Calculated properties

We ran r2SCAN meta-GGA on CrB-type NiB and found that its energy above hull (E_hull) is 2 meV atom⁻¹, its cohesive energy per atom is 5.67 eV/atom, its density of states at the Fermi level is 0.26 per eV per atom, its band-structure Sommerfeld coefficient γ_band is 1.22 mJ/(mol K²) and its mass density is 7.31 g/cc. As measured, it has a density of 7.13 g/cm³ (CrB type).
When V2OS3 (space group Pm, no. 6) is calculated with PET-OMat, harmonic, on a structure that the potential relaxed and DFT didn't, the upper-to-lower edge frequency ratio of the lowest phonon band gap (machine-learning potential, 1 if no gap) is 1, the MLIP zero-point energy E_ZPE is 52.4 meV atom⁻¹ and the vibrational contribution to the entropy at T = 298 K (ML potential) is 133.2 J/(mol K).